First-principles data

orthorhombic Ba1 Hg1 Se2 (#38), +2% uniaxial deformation along [100], cell otherwise fixed; EV93; direction-averaged optical dielectric constant 6.609; zero-frequency electronic refractive index (directional average) 2.571